G₀W₀@r²SCAN run on Ba2In2O5 [Ima2] finished: complexity factor of the electrons by G0W0 = 1, electron mass by G0W0, in the lightest direction = 0.25 mₑ, electron mass by G0W0, in the heaviest direction = 0.28 mₑ, assured complexity factor of the electrons by G0W0 = 1, assured density-of-states mass of the electrons by G0W0 = 0.26 mₑ